Calculated properties

## LaBiO4 (#15)
r2SCAN with HSE06 band edges results
n type limit below conduction band: -0.17 eV

## scheelite-type barium molybdate (#88)
r2SCAN with HSE06 band edges results
remark: only lower bounds
n type limit below conduction band: 0.04 eV

## BiAl2S4 (#126)
r2SCAN with HSE06 band edges results
remark: only lower bounds
n type limit below conduction band: 0.72 eV